formula & symmetry & functional & result \\
\hline
hexagonal Nb4AuC3 & P63/mmc & DFT (r2SCAN) & unscreened plasma energy of free electrons 3.81 eV; least unscreened plasma energy over polarisations 2.59 eV; lowest plasmon 17.18 eV; plasmonic quality −ε1/ε2 at 633 nm 0.12; sunlight absorbed by an opaque piece 40 %; daylight through a 10 nm film 20 % \\
orthorhombic Y2HfN3(010) surface & Immm & DFT (r2SCAN) & work function 1.5 eV \\